## ScMnPd2Sb2 (P-4m2, tetragonal), double counting: fixed, bands: r2scan, kelvin: 600
r²SCAN+DMFT at 600 K with a fixed double counting, paramagnetic, with an assumed rate for phonons results
electrical resistivity at 600 K from dynamical mean-field theory: 157 μΩ·cm
DMFT Seebeck coefficient at 600 K: 10 uV/K

## MnAg2 (P4/nmm)
r²SCAN+DMFT at 600 K with a fixed double counting, paramagnetic, with an assumed rate for phonons results
electrical resistivity at 600 K from dynamical mean-field theory: 70 μΩ·cm
DMFT Seebeck coefficient at 600 K: 11 uV/K

## Fe3GaAl (R-3m, rhombohedral)
r²SCAN+DMFT at 600 K with a fixed double counting, paramagnetic, with an assumed rate for phonons results
electrical resistivity at 600 K from dynamical mean-field theory: 140 μΩ·cm